First-principles data

K2MnSe3 in C2/c by r2SCAN+rVV10 → energy above the convex hull 83 meV per atom, E_coh per atom 3.26 eV/atom, DOS at EF 0.12 per eV per atom, unrenormalized Sommerfeld coefficient γ0 1.68 mJ/(mol K²), ρ 3.64 g/cc